Computed values

## ML bismuth oxyiodide on a vanadium diselenide electrode
r2SCAN+rVV10 results
work of adhesion W_adh for rigid separation: 0.245 J m⁻²
equilibrium interlayer distance deq: 3.539 Å
WF of the contact: 5.217 eV

## Ga3PAsSb [Imm2]
DFT-PBEsol results
enthalpy of formation: -0.23 eV atom⁻¹

## monoclinic Cd5S2Se2Te [Cm]
Stillinger-Weber (force field) results
remark: without LO-TO splitting
highest phonon wavenumber at q = 0 (without LO–TO splitting): 361 cm^-1

## triclinic NbAsS5 [P-1]
r2SCAN+rVV10 results
enthalpy of formation: -0.59 eV atom⁻¹

## MgHg4S5 [I-4m2], S vacancy, site 2c at 0 0.5 0.25, in the growth that favours it most
r2SCAN+rVV10 with HSE06 band edges results
remark: further charges may be stable
formation energy at the VBM for charge state +2: -0.60 eV
formation energy at the VBM for charge state 0: 0.82 eV

## cubic NbMnRhAl [F-43m]
OFR2 results
enthalpy of formation: -0.53 eV atom⁻¹

## tetragonal NaAgF4 [I4/mcm], evaluated at temperature T = 300 K
DFT-r2SCAN results
median phonon MFP for thermal transport: 9.7 nm
v_median of heat-carrying phonons: 2.1 km s⁻¹
median τph (heat carriers): 4.4 ps

## scheelite-type BaMoO4 [I41/a]
r2SCAN0 results
remark: of the electrons alone, at long wavelengths
refractive index: 1.78
birefringence: 0.00713

## P42/mnm MgF2(110) on Fm-3m Al(100)
r2SCAN+rVV10 results
remark: this method missed its lab check
film electronic permittivity (out-of-plane): 1.96

## hexagonal Zr4InBiN2 [P-6m2]
DFT-r2SCAN results
hyperbolic window width: 0.00 eV
average interband ε₂ between 800 and 2500 nm: 34

## LaHfRh [Pnma]
r2SCAN+rVV10 results
magnetic moment per atom: 0.00 μ_B/atom

## B2 ScRu
DFT-r2SCAN results
partial DOS of Sc 3d states at EF per eV and Sc atom: 0.40
partial DOS of Ru 4d states at EF per eV and Ru atom: 0.84